First-principles data

r²SCAN+rVV10 gives ZnSn₄Sb₅ (R3m) an interband ε2 (0.5 eV) of 25, an interband ε2 (0.75 eV) of 20, an interband ε2 (1 eV) of 24, an interband ε2 (1.25 eV) of 11, an interband ε2 (1.5 eV) of 11 and an interband ε2 (2 eV) of 8.3.
DFT (r2SCAN) gives Ni3P (Cmcm) a plasma energy (a) of 3.8 eV, a plasma energy (b) of 5.1 eV and a plasma energy (c) of 3.2 eV.